[r2SCAN + SOC] La3BiTe3 [R-3] (remark: The undoped crystal's own electrons and holes change the coefficient by 10 μV/K or more up to 10¹⁹ per cm³ at 600 K and up to 10²⁰ at 900 K, and the second set's often at heavier doping and lower temperature too. Those values, of which some even have their sign reversed, hang on the gap, and on giving electrons and holes the same relaxation time. r2SCAN usually makes a gap too narrow. HSE06 gives these bands a gap of 0.49 eV): conductivity-to-relaxation-time ratio (undoped, a direction, 300 K) = 0.0017 ×10¹⁸ per Ω m s, conductivity-to-relaxation-time ratio (undoped, a direction, 600 K) = 0.16 ×10¹⁸ per Ω m s, conductivity-to-relaxation-time ratio (undoped, a direction, 900 K) = 0.87 ×10¹⁸ per Ω m s, c-axis electrical conductivity per relaxation time σ/τ of the undoped material at 300 K = 0.0011 ×10¹⁸ per Ω m s, c-axis electrical conductivity per relaxation time σ/τ of the undoped material at 600 K = 0.12 ×10¹⁸ per Ω m s, c-axis electrical conductivity per relaxation time σ/τ of the undoped material at 900 K = 0.70 ×10¹⁸ per Ω m s
[r2SCAN + SOC] BaCaPb [Pnma] (remark: The undoped crystal's own electrons and holes change the coefficient by 10 μV/K or more up to 10¹⁹ per cm³ at 600 K and up to 10²⁰ at 900 K, and the second set's often at heavier doping and lower temperature too. Those values, of which some even have their sign reversed, hang on the gap, and on giving electrons and holes the same relaxation time. r2SCAN usually makes a gap too narrow): c-axis electrical conductivity per relaxation time σ/τ of the undoped material at 300 K = 0.0024 ×10¹⁸ per Ω m s, c-axis electrical conductivity per relaxation time σ/τ of the undoped material at 600 K = 0.13 ×10¹⁸ per Ω m s, c-axis electrical conductivity per relaxation time σ/τ of the undoped material at 900 K = 0.54 ×10¹⁸ per Ω m s
[r2SCAN + SOC] PrCoAl₄ [Pmma] (remark: The undoped crystal's own electrons and holes change the coefficient by 10 μV/K or more up to 10²¹ per cm³ at 300 K, up to 10²¹ at 600 K and up to 10²¹ at 900 K, and the second set's often at heavier doping and lower temperature too. Those values, of which some even have their sign reversed, hang on the overlap, and on giving electrons and holes the same relaxation time. In the DFT code and without spin-orbit coupling, HSE06 gives these bands no gap): ratio of electrical conductivity to relaxation time at 300 K without doping = 75 ×10¹⁸ per Ω m s, ratio of electrical conductivity to relaxation time at 600 K without doping = 80 ×10¹⁸ per Ω m s, ratio of electrical conductivity to relaxation time at 900 K without doping = 86 ×10¹⁸ per Ω m s
[r2SCAN + SOC] CoB [Pnma] (remark: The undoped crystal's own electrons and holes change the coefficient by 10 μV/K or more up to 10²¹ per cm³ at 300 K, up to 10²¹ at 600 K and up to 10²¹ at 900 K, and the second set's often at heavier doping and lower temperature too. Those values, of which some even have their sign reversed, hang on the overlap, and on giving electrons and holes the same relaxation time. r2SCAN can close a real gap. HSE06 gives these bands a gap of 0.11 eV): c-axis electrical conductivity per relaxation time σ/τ of the undoped material at 300 K = 11 ×10¹⁸ per Ω m s, c-axis electrical conductivity per relaxation time σ/τ of the undoped material at 600 K = 21 ×10¹⁸ per Ω m s, c-axis electrical conductivity per relaxation time σ/τ of the undoped material at 900 K = 34 ×10¹⁸ per Ω m s